According to rVV10, Ba2BiTaO6 (space group Pmm2, orthorhombic) has a conventional cell volume of 180.7 Å³ and a number of atoms in the cell of 10.
At the r2SCAN+D3(BJ) level, CaRh2GaSi (space group I4mm) shows a conventional cell volume (10 atoms) of 170.6 Å³ and a volume per atom of 17.06 Å³.